Simulation summary

Formula; Space group; Case; Theory; Result
rhombohedral AgNi2IO6; R3; -; r2SCAN+U; "in-plane (ab) electron effective mass 0.40 mₑ; electron effective mass along the c axis 0.37 mₑ"
SrMgAsF; P4/nmm; at 300 K; DFT (r2SCAN); "cubic anharmonic force as a percentage of the harmonic force at classical thermal displacements 19; four-phonon share of heat-carrying phonon scattering in per cent 9; off-diagonal contribution to lattice thermal conductivity in percent 3"